Q: What does r²SCAN+U give for MoO(PO4) (space group Cc)?
A: The rms displacement u_rms of Mo along [100] at T = 298 K is 0.063 Å, the square root of the b-axis mean-square displacement of Mo at 298 K is 0.073 Å, the r.m.s. amplitude of thermal vibration of Mo along the c-axis at T = 298 K is 0.062 Å, the rms displacement u_rms of P along [100] at T = 298 K is 0.064 Å, the square root of the b-axis mean-square displacement of P at 298 K is 0.069 Å and the r.m.s. amplitude of thermal vibration of P along the c-axis at T = 298 K is 0.065 Å.

Q: What does DFT (r2SCAN) give for Mg₂ZnTeO₆ (space group R3, no. 146)?
A: The r.m.s. amplitude of thermal vibration of O along the c-axis at T = 298 K is 0.078 Å and the rms thermal displacement of O atoms normal to the c axis at 298 K is 0.072 Å.

Q: What does DFT (r2SCAN) give for KGdW₂O₈ (space group C2/c, no. 15)?
A: The rms displacement u_rms of K along [100] at T = 298 K is 0.135 Å, the square root of the b-axis mean-square displacement of K at 298 K is 0.127 Å, the r.m.s. amplitude of thermal vibration of K along the c-axis at T = 298 K is 0.133 Å, the rms displacement u_rms of Gd along [100] at T = 298 K is 0.077 Å, the square root of the b-axis mean-square displacement of Gd at 298 K is 0.064 Å and the r.m.s. amplitude of thermal vibration of Gd along the c-axis at T = 298 K is 0.069 Å.

Task: estimate the r²SCAN+U result for NiScGaO4 (space group Imma).
Answer: rms displacement u_rms of Ga along [100] at T = 298 K 0.059 Å, square root of the b-axis mean-square displacement of Ga at 298 K 0.062 Å, r.m.s. amplitude of thermal vibration of Ga along the c-axis at T = 298 K 0.062 Å, rms displacement u_rms of O along [100] at T = 298 K 0.069 Å, square root of the b-axis mean-square displacement of O at 298 K 0.069 Å and r.m.s. amplitude of thermal vibration of O along the c-axis at T = 298 K 0.070 Å

Task: estimate the r²SCAN+U result for K₅NaCe₂(SO₄)₆ (space group C2/m, no. 12).
Answer: rms displacement u_rms of O along [100] at T = 298 K 0.119 Å, square root of the b-axis mean-square displacement of O at 298 K 0.122 Å and r.m.s. amplitude of thermal vibration of O along the c-axis at T = 298 K 0.128 Å

Q: What does r²SCAN+rVV10 give for MgZnSnSe₄ (space group I-4, no. 82)?
A: The r.m.s. amplitude of thermal vibration of Mg along the c-axis at T = 298 K is 0.133 Å, the rms thermal displacement of Mg atoms normal to the c axis at 298 K is 0.119 Å, the r.m.s. amplitude of thermal vibration of Zn along the c-axis at T = 298 K is 0.119 Å, the rms thermal displacement of Zn atoms normal to the c axis at 298 K is 0.131 Å, the r.m.s. amplitude of thermal vibration of Sn along the c-axis at T = 298 K is 0.106 Å and the rms thermal displacement of Sn atoms normal to the c axis at 298 K is 0.105 Å.

Q: What does r²SCAN+U give for LiCo(SO4)F (space group P-1)?
A: The rms displacement u_rms of S along [100] at T = 298 K is 0.073 Å, the square root of the b-axis mean-square displacement of S at 298 K is 0.081 Å, the r.m.s. amplitude of thermal vibration of S along the c-axis at T = 298 K is 0.088 Å, the rms displacement u_rms of O along [100] at T = 298 K is 0.097 Å, the square root of the b-axis mean-square displacement of O at 298 K is 0.109 Å and the r.m.s. amplitude of thermal vibration of O along the c-axis at T = 298 K is 0.114 Å.

Q: What does DFT (r2SCAN) give for YScO₂Se (space group P2₁/m, no. 11)?
A: The rms displacement u_rms of O along [100] at T = 298 K is 0.091 Å, the square root of the b-axis mean-square displacement of O at 298 K is 0.072 Å, the r.m.s. amplitude of thermal vibration of O along the c-axis at T = 298 K is 0.073 Å, the rms displacement u_rms of Se along [100] at T = 298 K is 0.089 Å, the square root of the b-axis mean-square displacement of Se at 298 K is 0.108 Å and the r.m.s. amplitude of thermal vibration of Se along the c-axis at T = 298 K is 0.092 Å.

Q: What does r²SCAN+rVV10 give for InOBr (space group Pmmn, no. 59)?
A: The rms displacement u_rms of In along [100] at T = 298 K is 0.078 Å, the square root of the b-axis mean-square displacement of In at 298 K is 0.074 Å, the r.m.s. amplitude of thermal vibration of In along the c-axis at T = 298 K is 0.110 Å, the rms displacement u_rms of O along [100] at T = 298 K is 0.086 Å, the square root of the b-axis mean-square displacement of O at 298 K is 0.075 Å and the r.m.s. amplitude of thermal vibration of O along the c-axis at T = 298 K is 0.117 Å.

Q: What does DFT (r2SCAN) give for Cs₂AlP₃O₁₀ (space group P2₁/c, no. 14)?
A: The rms displacement u_rms of P along [100] at T = 298 K is 0.096 Å, the square root of the b-axis mean-square displacement of P at 298 K is 0.102 Å, the r.m.s. amplitude of thermal vibration of P along the c-axis at T = 298 K is 0.088 Å, the rms displacement u_rms of O along [100] at T = 298 K is 0.127 Å, the square root of the b-axis mean-square displacement of O at 298 K is 0.128 Å and the r.m.s. amplitude of thermal vibration of O along the c-axis at T = 298 K is 0.114 Å.

Task: estimate the DFT (r2SCAN) result for KPrF₄ (space group Pnma, no. 62).
Answer: rms displacement u_rms of F along [100] at T = 298 K 0.105 Å, square root of the b-axis mean-square displacement of F at 298 K 0.100 Å and r.m.s. amplitude of thermal vibration of F along the c-axis at T = 298 K 0.105 Å